DFT results

YAlN2 (P3m1), at 6 GPa by GGA-PBEsol -> lowest q = 0 optical phonon frequency ν_opt (minus sign if imaginary) 166.0 cm⁻¹, average lattice thermal conductivity at 300 K 25.25 W m⁻¹ K⁻¹, lattice thermal conductivity perpendicular to the c axis at 300 K 27.38 W m⁻¹ K⁻¹, lattice thermal conductivity parallel to c (300 K) 20.98 W m⁻¹ K⁻¹, lattice thermal conductivity (κxx + κyy + κzz)/3 at 300 K with one isotope per element 25.25 W m⁻¹ K⁻¹
cubic NbV (Pm-3m, No. 221) by r²SCAN (remark: without LO-TO splitting) -> ω_max(Γ) 239 cm⁻¹
cubic BeAlB (F-43m, No. 216) by r²SCAN -> E_f -0.09 eV atom⁻¹
tetragonal GeS2 (I-42d, No. 122) by the Bethe-Salpeter equation (on r2SCAN's bands) -> Eb^BSE (lowest singlet exciton) 0.513 eV, energy separation from S1 to the first bright excitonic state 0.000 meV, total oscillator strength of the lowest bright exciton 0.32 per nm³, ΔEST 237.4 meV
SrAu2Ge2 (I4/mmm) by PBEsol with the coupling to phonons -> Sommerfeld coefficient 6.28 mJ/(mol K²)
monoclinic RbNaBi2F8 (P2/m, No. 10) by WC (remark: doubtful) -> electron effective mass m* 1.34 m_0
triclinic SbI3Cl8 (P-1, No. 2) by r2SCAN+D4 -> E_f -0.58 eV atom⁻¹
CaHg5TlF (P4/nmm) by r2SCAN+rVV10 -> spin polarization of the current (negative for minority spin) 0.0 %, RMS Fermi velocity vF,rms 7.41 10⁵ m/s, minimum directional plasma frequency 0.92 eV, resistivity × mean free path (ρλ) 18.9 10⁻¹⁶ Ω m², ρλ along the best axis 12.9 10⁻¹⁶ Ω m², resistivity times electron mean free path along the axis where the product is largest 255.9 10⁻¹⁶ Ω m²